DFT results

DFT-r2SCAN run on Eu2SnSeTe2 [Imm2] (remark: another spin order may be lower) finished: net magnetic moment = 14.00 μB per formula unit
DFT-r2SCAN run on L12 CoPt₃ finished: net magnetic moment = 3.1 μB per formula unit
DFT-r2SCAN run on Y5Sb4S [I4/m] finished: net magnetic moment = 0.00 μB per formula unit
DFT-r2SCAN run on Ba₃MgIrO₆ [R-3c, No. 167] finished: net magnetic moment = 1.00 μB per formula unit
r2SCANh run on Ba₇SrPt₈Te₈O₄₈ [P312, No. 149] finished: net magnetic moment = 0.00 μB per formula unit
DFT-PBEsol run on C15 ZrFe2 [Fd-3m] finished: net magnetic moment = 2.91 μB per formula unit
PBEsol+SOC run on Fe₃Pt [P2/m, No. 10] (remark: another spin order may be lower) finished: net magnetic moment = 8.41 μB per formula unit
r2SCAN+U run on AgMoF₈ [I-4m2, No. 119] finished: net magnetic moment = 0.00 μB per formula unit